Formula	Symmetry	Method	Remark	Formation enthalpy [eV atom⁻¹]
monoclinic cesium yttrium neptunium selenide Cs$_2$YNpSe$_4$	P2/m, monoclinic	r2SCAN+rVV10	-	-1.92
monoclinic CrGe$_2$Br$_6$	C2/m, monoclinic	r2SCAN+U+rVV10	-	-0.68
tetragonal intermetallic RuNi$_2$Al$_3$	P4/mmm, tetragonal	DFT-LDA	doubtful: it includes the strain energy of another functional's geometry	-0.68
trigonal ScInGaAl$_3$P$_6$	P3, trigonal	HSE06 hybrid DFT	-	-0.66